Computed values

When C14H12O5S (space group P-1) is calculated with r2SCAN with spin–orbit coupling, the r2SCAN gap with the coupling is 3.23 eV.

We ran HSE06 with spin–orbit coupling on the Al0.125In0.875As/InP heterojunction, pseudomorphic on InP(110) and found that its electron barrier from the first layer into the second is 0.224 eV, its hole barrier from the first layer into the second is 0.536 eV, its calculated first layer's gap is 0.625 eV and its calculated second layer's gap is 1.384 eV.

We ran r2SCAN on the barium lanthanum bismuth oxide Ba4LaBi3O12 (space group Im-3m) and found that its nearest neighbours (Bi–O) is 2.11 Å, its nearest neighbours (La–O) is 2.29 Å and its nearest neighbours (Ba–O) is 3.11 Å.

When Ia-3 AgSbF6(110) on Fm-3m MgSe(100) is calculated with r2SCAN+rVV10 with HSE06 band edges, the valence offset (film less substrate) is -2.20 eV and the conduction offset (film less substrate) is -1.40 eV.